We ran r²SCAN on Sc3Mg4Ag (space group #123) and found that its calculated band gap is 0.0 eV.